First-principles data

With rev-vdW-DF2, we obtain for Hg3TeF6 [P1] a total magnetic moment per formula unit of 0.00 μB.

Calculations on hexagonal Zr3Co2In3 [No. 189] with r2SCAN yield a total magnetization per formula unit of 0.00 Bohr magnetons.